DFT results

Hf3PdZn2 (P4mm)
functional: r²SCAN
energy above hull: 19 meV/atom
cohesive energy: 4.74 eV/atom
states at Fermi level: 0.51 per eV per atom
unenhanced Sommerfeld coefficient: 7.26 mJ/(mol K²)
density: 11.87 g/cm³
formation energy with spin-orbit coupling: -0.384 eV/atom

Ca2Cu3AuAl4 (P-4m2)
functional: r²SCAN
energy above hull: 97 meV/atom
cohesive energy: 3.73 eV/atom
states at Fermi level: 0.43 per eV per atom
unenhanced Sommerfeld coefficient: 10.2 mJ/(mol K²)
density: 5.22 g/cm³
formation energy with spin-orbit coupling: -0.378 eV/atom

Ca2LaIn9 (P4/mmm)
functional: r²SCAN
energy above hull: 32 meV/atom
cohesive energy: 2.94 eV/atom
states at Fermi level: 0.46 per eV per atom
unenhanced Sommerfeld coefficient: 13.1 mJ/(mol K²)
density: 6.63 g/cm³

Sr2Au4Al3Sn (P-4m2)
functional: r²SCAN
energy above hull: 40 meV/atom
cohesive energy: 3.79 eV/atom
states at Fermi level: 0.35 per eV per atom
unenhanced Sommerfeld coefficient: 8.3 mJ/(mol K²)
density: 8.74 g/cm³
formation energy with spin-orbit coupling: -0.685 eV/atom

Ba2RhGa (R3m)
functional: r2SCAN+rVV10
energy above hull: 22 meV/atom
cohesive energy: 3.79 eV/atom
states at Fermi level: 0.95 per eV per atom
unenhanced Sommerfeld coefficient: 8.96 mJ/(mol K²)
density: 5.09 g/cm³

NiPdTe3 (Cmc2_1)
functional: r²SCAN
energy above hull: 46 meV/atom
cohesive energy: 3.35 eV/atom
states at Fermi level: 0.52 per eV per atom
unenhanced Sommerfeld coefficient: 6.10 mJ/(mol K²)
density: 8.05 g/cm³
formation energy with spin-orbit coupling: -0.236 eV/atom

La2RhSn3 (Cm)
functional: r²SCAN
energy above hull: 85 meV/atom
cohesive energy: 4.63 eV/atom
states at Fermi level: 0.75 per eV per atom
unenhanced Sommerfeld coefficient: 10.62 mJ/(mol K²)
density: 7.69 g/cm³
formation energy with spin-orbit coupling: -0.785 eV/atom

Bi2PdNpO8 (C2/m)
functional: r²SCAN
energy above hull: 141 meV/atom
cohesive energy: 4.54 eV/atom
states at Fermi level: 0.25 per eV per atom
unenhanced Sommerfeld coefficient: 7.1 mJ/(mol K²)
density: 8.27 g/cm³
formation energy with spin-orbit coupling: -1.511 eV/atom

TiCoAl5 (P4/mmm)
functional: r²SCAN
energy above hull: 13 meV/atom
cohesive energy: 4.34 eV/atom
states at Fermi level: 0.34 per eV per atom
unenhanced Sommerfeld coefficient: 5.60 mJ/(mol K²)
density: 3.81 g/cm³

Ca2Ir5Si4 (Fmmm)
functional: r²SCAN
energy above hull: 96 meV/atom
cohesive energy: 6.18 eV/atom
states at Fermi level: 0.40 per eV per atom
unenhanced Sommerfeld coefficient: 10.3 mJ/(mol K²)
density: 10.08 g/cm³
formation energy with spin-orbit coupling: -0.840 eV/atom

La3Zn4Ga4 (Immm)
functional: r²SCAN
energy above hull: 18 meV/atom
cohesive energy: 3.24 eV/atom
states at Fermi level: 0.52 per eV per atom
unenhanced Sommerfeld coefficient: 13.4 mJ/(mol K²)
density: 6.61 g/cm³

MnPtAu2 (P4/mmm)
functional: r²SCAN
energy above hull: 42 meV/atom
cohesive energy: 4.28 eV/atom
states at Fermi level: 0.20 per eV per atom
unenhanced Sommerfeld coefficient: 1.84 mJ/(mol K²)
density: 16.49 g/cm³
formation energy with spin-orbit coupling: -0.340 eV/atom

MgZr5 (P4/mmm)
functional: r²SCAN
energy above hull: 49 meV/atom
cohesive energy: 4.99 eV/atom
states at Fermi level: 1.18 per eV per atom
unenhanced Sommerfeld coefficient: 16.62 mJ/(mol K²)
density: 5.73 g/cm³

Co4Ir3 (P-1)
functional: r²SCAN
energy above hull: 78 meV/atom
cohesive energy: 5.68 eV/atom
states at Fermi level: 0.93 per eV per atom
unenhanced Sommerfeld coefficient: 15.26 mJ/(mol K²)
density: 15.17 g/cm³
formation energy with spin-orbit coupling: 0.074 eV/atom

Nb8Rh (I4/mmm)
functional: r²SCAN
energy above hull: 0.0 meV/atom
cohesive energy: 6.48 eV/atom
states at Fermi level: 0.78 per eV per atom
unenhanced Sommerfeld coefficient: 16.47 mJ/(mol K²)
density: 8.95 g/cm³

U4PSe3 (P2/m)
functional: r²SCAN
energy above hull: 0.0 meV/atom
cohesive energy: 5.56 eV/atom
states at Fermi level: 0.54 per eV per atom
unenhanced Sommerfeld coefficient: 10.16 mJ/(mol K²)
density: 10.28 g/cm³
formation energy with spin-orbit coupling: -1.431 eV/atom

Sr2Au3Ga2 (Cmcm)
functional: r²SCAN
energy above hull: 12 meV/atom
cohesive energy: 3.49 eV/atom
states at Fermi level: 0.37 per eV per atom
unenhanced Sommerfeld coefficient: 6.16 mJ/(mol K²)
density: 9.23 g/cm³
formation energy with spin-orbit coupling: -0.709 eV/atom

NdCu4P2 (Pnnm)
functional: r²SCAN
energy above hull: 0.0 meV/atom
states at Fermi level: 0.19 per eV per atom
unenhanced Sommerfeld coefficient: 3.08 mJ/(mol K²)
density: 7.42 g/cm³

V3RhN (Pm-3m)
functional: r²SCAN
energy above hull: 78 meV/atom
cohesive energy: 5.60 eV/atom
states at Fermi level: 0.66 per eV per atom
unenhanced Sommerfeld coefficient: 7.75 mJ/(mol K²)
density: 7.55 g/cm³

RbTl3Mn2Cl9 (P-3m1)
functional: r2SCAN+U+rVV10
energy above hull: 86 meV/atom
states at Fermi level: 0.15 per eV per atom
unenhanced Sommerfeld coefficient: 5.2 mJ/(mol K²)
density: 4.22 g/cm³
formation energy with spin-orbit coupling: -1.373 eV/atom

CaLaNiFeO6 (Pc)
functional: r2SCAN+U
energy above hull: 0.0 meV/atom
states at Fermi level: 0.04 per eV per atom
unenhanced Sommerfeld coefficient: 0.8 mJ/(mol K²)
density: 5.82 g/cm³

Pr6Fe13Pb (I4/mcm)
functional: r²SCAN
energy above hull: 26 meV/atom
states at Fermi level: 0.71 per eV per atom
unenhanced Sommerfeld coefficient: 33.6 mJ/(mol K²)
density: 7.41 g/cm³
net moment without 4f moments: 0.00 μB per formula unit

La2CuIn3 (Pmm2)
functional: r²SCAN
energy above hull: 28 meV/atom
cohesive energy: 3.71 eV/atom
states at Fermi level: 0.59 per eV per atom
unenhanced Sommerfeld coefficient: 8.40 mJ/(mol K²)
density: 7.09 g/cm³

MnTh3N6 (Cmc2_1)
functional: r²SCAN
energy above hull: 59 meV/atom
cohesive energy: 6.40 eV/atom
states at Fermi level: 0.26 per eV per atom
unenhanced Sommerfeld coefficient: 6.2 mJ/(mol K²)
density: 8.98 g/cm³
formation energy with spin-orbit coupling: -1.422 eV/atom